Calculated properties

According to r2SCAN meta-GGA, La$_2$MgIr$_2$ (Immm, #71) has a states at Fermi level with spin-orbit coupling of 0.62 per eV per atom and a cohesive energy with spin-orbit coupling of 5.10 eV/atom. At the r2SCAN meta-GGA level, La$_8$Co$_3$Au$_2$ (C2/m, #12) shows an electrons per atom (filled shells, Au 5d) of 9.5 and a band centre from the Fermi level (filled shells, Au 5d) of -5.09 eV.